First-principles data

* SrBa3S4 (Cmmm): MACE-MPA-0 (machine-learned potential) unit cell volume 517.9 Å³, number of formula units Z 2
* RbRa2Ta3O10 (Amm2): r²SCANh unit cell volume 475.8 Å³, number of atoms in the cell 32, volume per atom 14.87 Å³
* Cu2SnTaTe5 (P2/c): r²SCAN+rVV10 unit cell volume 2065 Å³, number of atoms in the cell 72
* CSi3 (Imm2): RPBE unit cell volume (16 atoms) 246.2 Å³
* LaYRu2Co2B4 (C222): HSE unit cell volume 277.1 Å³, number of formula units Z 2
* La8AgGa2 (C2/m): PET-MAD-S 1.6 (machine-learned potential) unit cell volume (Z = 2) 669.1 Å³
* Cs2HgP (R-3m): r²SCAN+rVV10 unit cell volume (hexagonal axes) 933.1 Å³, number of atoms in the cell 24, volume per atom 38.88 Å³
* PdO2F (C2221): GGA-PBEsol unit cell volume 182.9 Å³, number of formula units Z 4, volume per atom 11.43 Å³